Calculated properties

| Crystal | Symmetry | System | Theory | E_vac − E_F [eV] |
|---|---|---|---|---|
| GaZnIr2 | P4/mmm | (110) facet, 8.5 Å slab | r2SCAN+SOC | 5.00 |